Computed values

Calculations on ZrMnGe (Pnma) with DFT-r2SCAN yield a mean atomic volume of 17.1 Å³/atom. Calculations on Hf₄RhIn (P4/mmm) (+1.2% (001) biaxial strain) with PET-OMAD-S (machine-learned potential) yield a mean atomic volume of 20.1 Å³/atom.